Calculations on BaAg4In6 (P-6m2) with DFT-r2SCAN yield a convex hull distance ΔE_hull of 21 meV per atom, a cohesive energy (E_coh) of 2.78 eV/atom, a N(EF) of 0.35 per eV per atom, a bare linear specific-heat coefficient γb of 9.1 mJ/(mol K²) and a volumetric mass density of 7.93 g/cc.

Calculations on In8GaBi2 (C2/m) with DFT-r2SCAN yield a cohesive energy (E_coh) of 2.37 eV/atom, a N(EF) of 0.44 per eV per atom, a bare linear specific-heat coefficient γb of 11.6 mJ/(mol K²), a volumetric mass density of 7.55 g/cc and a ΔEf with SOC of 0.047 eV/atom.

Calculations on orthorhombic TaVPt6 intermetallic (No. 65) (+0.8% equibiaxial strain in (001)) with PBEsol+DMFT yield a Sommerfeld coefficient γ of 17.016 mJ/(mol K²).

Calculations on trigonal barium bismuth thorium oxide Ba3Bi2ThO9 (No. 164) with DFT-r2SCAN yield a convex hull distance ΔE_hull of 55 meV per atom, a cohesive energy (E_coh) of 5.31 eV/atom, a N(EF) of 0.03 per eV per atom, a bare linear specific-heat coefficient γb of 0.9 mJ/(mol K²), a volumetric mass density of 7.64 g/cc and a ΔEf with SOC of -2.436 eV/atom.

Calculations on Ag3ZrS4 (P-43m) with r²SCAN+rVV10 yield a convex hull distance ΔE_hull of 223 meV per atom, a cohesive energy (E_coh) of 4.01 eV/atom, a N(EF) of 0.76 per eV per atom, a bare linear specific-heat coefficient γb of 14.24 mJ/(mol K²) and a volumetric mass density of 4.09 g/cc.

Calculations on BaPt5Ga2 (Immm) with DFT-r2SCAN yield a convex hull distance ΔE_hull of 53 meV per atom, a cohesive energy (E_coh) of 5.22 eV/atom, a N(EF) of 0.30 per eV per atom, a bare linear specific-heat coefficient γb of 5.60 mJ/(mol K²), a volumetric mass density of 14.14 g/cc and a ΔEf with SOC of -0.667 eV/atom.

Calculations on cubic HfMn4Zn intermetallic (No. 216) with DFT-r2SCAN yield a convex hull distance ΔE_hull of 131 meV per atom, a cohesive energy (E_coh) of 3.47 eV/atom, a N(EF) of 0.55 per eV per atom, a bare linear specific-heat coefficient γb of 7.68 mJ/(mol K²), a volumetric mass density of 8.73 g/cc and a ΔEf with SOC of -0.013 eV/atom.

With DFT-r2SCAN, we obtain for Mo5B6 (Cmmm) a convex hull distance ΔE_hull of 41 meV per atom, a cohesive energy (E_coh) of 6.40 eV/atom, a N(EF) of 0.39 per eV per atom, a bare linear specific-heat coefficient γb of 10.2 mJ/(mol K²) and a volumetric mass density of 8.35 g/cc.

Calculations on monoclinic Ca2Pd2Ag intermetallic (No. 15) with DFT-r2SCAN yield a convex hull distance ΔE_hull of 13 meV per atom, a cohesive energy (E_coh) of 3.64 eV/atom, a N(EF) of 0.29 per eV per atom, a bare linear specific-heat coefficient γb of 3.40 mJ/(mol K²) and a volumetric mass density of 6.15 g/cc.

Calculations on ZrO2 (P42/nmc) (at 20 GPa) with DFT-r2SCAN yield a frequency of the lowest Γ-point optical mode (negative values denote imaginary frequencies) of 168.6 cm⁻¹, a mean linear expansion coefficient α at room temperature of 5.730 ppm/K, an in-plane (⊥ c) coefficient of linear thermal expansion at room temperature of 5.453 ppm/K, an αc at room temperature of 6.284 ppm/K, a thermodynamic Grüneisen parameter γth at room temperature of 1.718 and an isobaric heat capacity at room temperature of 53.85 J/(mol K). When ZrO2 (P42/nmc) at ambient pressure is measured, the linear thermal expansion coefficient is 8.4 10⁻⁶/K (TZP ceramic). When ZrO2 (tetragonal (Y-TZP), P42/nmc) at ambient pressure is measured, the linear thermal expansion coefficient is 10 10⁻⁶/K (ceramic, yttria-stabilised). When ZrO2 (tetragonal, P42/nmc) at ambient pressure is measured, the linear thermal expansion coefficient is 11.4 10⁻⁶/K (along c, yttria-stabilised) and the heat capacity is 51.6 J/(mol K) (ceramic, 298 K).

With DFT-r2SCAN, we obtain for tetragonal Mg2In5 intermetallic (No. 139) a convex hull distance ΔE_hull of 11 meV per atom, a cohesive energy (E_coh) of 2.29 eV/atom, a N(EF) of 0.29 per eV per atom, a bare linear specific-heat coefficient γb of 4.69 mJ/(mol K²) and a volumetric mass density of 5.83 g/cc.

With PBEsol+DMFT, we obtain for tetragonal calcium cadmium copper oxide Ca4CdCu3O8 (No. 139) a Sommerfeld coefficient γ of 13.23 mJ/(mol K²).